Q: What does r2SCAN meta-GGA give for a neutral vacancy on the H sublattice (V_H) (1-fold site) in K3MnH5 (I4/mcm) (36 atoms/cell) (remark: not the ground state)?
A: The net magnetic moment of the simulation cell (spin only) is 19 μ_B and the maximum site-projected spin moment is 3.654 μ_B.

Task: estimate the r2SCAN meta-GGA result for Mg at the Mn position (Mg_Mn) in MnSnF6 (P-1) (1 of 4 replaced).
Answer: net magnetic moment of the simulation cell (spin only) 5 μ_B and maximum site-projected spin moment 4.419 μ_B

Task: estimate the GGA-PBEsol result for Sn at the Nb position (Sn_Nb) in niobium oxide arsenate (P4/n) (1 of 4 replaced).
Answer: net magnetic moment of the simulation cell (spin only) 1 μ_B and maximum site-projected spin moment 0.584 μ_B

Q: What does DFT-LDA give for Pb at the Ag position (Pb_Ag) in CsAgO (I4/mmm) (1 of 12 replaced)?
A: The net magnetic moment of the simulation cell (spin only) is 0.998 μ_B and the maximum site-projected spin moment is 0.650 μ_B.

Q: What does r2SCAN+rVV10 give for P at the Se position (P_Se) in PdSiS2Se (C2/m) (1 of 6 replaced)?
A: The net magnetic moment of the simulation cell (spin only) is 1 μ_B and the maximum site-projected spin moment is 0.321 μ_B.

Task: estimate the HISS result for a neutral Mn vacancy in MnO2 (Pnnm) (24-atom cell).
Answer: net magnetic moment of the simulation cell (spin only) 3 μ_B and maximum site-projected spin moment 2.681 μ_B

Q: What does GGA-PBEsol give for a neutral vacancy on the Sb sublattice (V_Sb) (next to 3 Al and 1 Ga) in Ga5Al2As5Sb2 (Cm) (42 atoms/cell) (remark: doubtful: the moment doesn't fit the electron count, so bands are partly filled on this k-mesh)?
A: The net magnetic moment of the simulation cell (spin only) is 0.811 μ_B and the maximum site-projected spin moment is 0.075 μ_B.

Task: estimate the TM result for a neutral H interstitial in PbP2O6 (P21/c) (72-atom cell).
Answer: net magnetic moment of the simulation cell (spin only) 1 μ_B and maximum site-projected spin moment 0.308 μ_B

Task: estimate the HLE16 result for Fe substituting for Si in akimotoite (MgSiO3) (R-3) (12.5% Fe).
Answer: net magnetic moment of the simulation cell (spin only) 4 μ_B and maximum site-projected spin moment 3.623 μ_B

Task: estimate the rVV10 result for Cd at the Ga position (Cd_Ga) (site 3 of 8) in Ga8Te4Se3S (P1) (1 of 16 replaced) (remark: doubtful: the moment doesn't fit the electron count, so bands are partly filled on this k-mesh).
Answer: net magnetic moment of the simulation cell (spin only) 0.514 μ_B and maximum site-projected spin moment 0.034 μ_B